KZnPuTe₃ [Cmcm] by r2SCAN+rVV10 -> m(Pu) 4.97 μ_B
Ca₂ZnRhO₅ [Cmc2₁] by DFT (r2SCAN) -> m(Rh) 0.47 μ_B
K₂CoBr₆ [R3̄m] by r2SCAN+U+rVV10 -> m(Co) 2.08 μ_B, m(Br) -0.13 μ_B
TlWH₂Cl₈ [P1̄] by r2SCAN+U+rVV10 -> m(W) 0.63 μ_B
Sr₄NiRe₂O₁₂ [R3̄m] by r2SCAN+U -> m(Ni) 1.71 μ_B
(NH₄)₂CuCl₄·2H₂O [P4₂/mnm] by r2SCAN+rVV10 -> m(Cu) 0.68 μ_B
Sr₂LuCrO₆ [C2/m] by r2SCAN+U -> m(Cr) 0.96 μ_B
Eu(TeO₃)I [P2₁/c] by r2SCAN+rVV10 -> m(Eu) 6.08 μ_B, m(I) -0.14 μ_B
Rb₆NpO₆ [R3̄] by r2SCAN+U -> m(Np) 1.10 μ_B, m(O) -0.05 μ_B
Ti6FeRh [I4/mmm] by DFT (r2SCAN) -> m(Fe) -1.66 μ_B, m(Rh) -0.21 μ_B
Ba₄InN [Cmcm] by r2SCAN+rVV10 -> m(In) -0.22 μ_B
CsCo₂PuCl₈ [R32] by r2SCAN+U -> m(Co) 2.56 μ_B, m(Pu) -4.72 μ_B